crystal; symmetry; method; result
orthorhombic W₅Mo intermetallic; Cmmm; PBEsol; unit cell volume (12 atoms) 187.6 Å³
monoclinic SnPbSi₂CGe₃; Cm; r2SCAN; conventional cell volume (16 atoms) 353.0 Å³
monoclinic Ca₃PaPu₂N₆ (calcium protactinium plutonium nitride); C2/m; r2SCAN; volume of the unit cell (24 atoms) 369.8 Å³
ThCoGa4; Cmcm; r2SCAN+rVV10; "cell volume V 418.6 Å³; number of atoms in the cell 24; volume per atom 17.44 Å³"
AlMo5W3; Imm2; PET-OMat-S (machine-learned potential); volume of the conventional unit cell (Z = 2) 284.3 Å³
trigonal ScSnB₂ (scandium tin boride); P3m1; r2SCAN; "cell volume V 228.6 Å³; number of atoms in the cell 16"
monoclinic ordered CdS₀.₇₅Te₀.₂₅; Cm; r2SCAN; "cell volume V 442.2 Å³; number of atoms in the cell 16"
monoclinic ordered WAl₀.₅Ga₀.₅S₄; Cm; PBEsol; "volume of the unit cell 431.6 Å³; number of atoms in the cell 24"
full-Heusler MnCo₂Al; -; r2SCAN; "volume of the unit cell 181.5 Å³; number of formula units Z 4; volume per atom 11.34 Å³"
cubic Zr₄C (zirconium carbide); Pm3̄m; r2SCAN; "conventional cell volume 99.14 Å³; number of formula units Z 1"
monoclinic SnGe₅Se₆; Pm; PET-MAD-S 1.6 (machine-learned potential); "conventional cell volume 294.7 Å³; number of atoms in the cell 12"
rhombohedral Li₂Pt₃P (lithium platinum phosphide); R3̄m; r2SCAN; "conventional cell volume (hexagonal axes) 272.7 Å³; number of formula units Z 3"